DFT results

Si was studied in rev-vdW-DF2 (remark: the same as without the splitting, since it has no polar mode), where its top Γ-point phonon frequency ν$_{max}$ with the long-range dipole-dipole (LO-TO) correction equals 506 cm^-1. Measurements on it find a zone-centre LO phonon of 520.2 cm⁻¹ (diamond, Raman).

ZrS$_{3}$ (space group P2$_{1}$/m) was studied in HSEsol, where its top Γ-point phonon frequency ν$_{max}$ with the long-range dipole-dipole (LO-TO) correction equals 558 cm^-1.